TaTiC2 [P4/mmm, No. 123] by DFT-r2SCAN → ρλ figure of merit along the worst transport axis 9.64 ×10⁻¹⁶ Ω m²
ZnCdHg2S4 [I-42m, No. 121] by DFT-r2SCAN → bulk elastic modulus 64 GPa